CaHfS3 [Pnma], interstitial Hf, in the growth that favours it most by r2SCAN with HSE06 band edges (remark: further charges may be stable) => formation energy with Fermi level in mid gap 0.43 eV
RbLaW2O8 [C2/m], La vacancy, in the growth that favours it most by r2SCAN with HSE06 band edges (remark: further charges may be stable) => formation energy with Fermi level in mid gap 2.88 eV